Calculated properties

P42/nmc ZrO2(001) on Im-3m Ta(100) by r²SCAN+rVV10 (remark: this method missed its lab check) -> electronic permittivity of the film along the normal 4.70
film of cubic MgAl₂O₄(110) on cubic FeCo(110) by r²SCAN+rVV10 (remark: this method missed its lab check) -> electronic permittivity of the film along the normal 2.94
film of cubic HfO₂(111) (distorted by relaxation) on cubic Ir(111) by r²SCAN+rVV10 (remark: this method missed its lab check) -> electronic permittivity of the film along the normal 4.82
film of orthorhombic LaYO₃(100) on fcc Ni(110) by r²SCAN+rVV10 (remark: this method missed its lab check) -> electronic permittivity of the film along the normal 4.32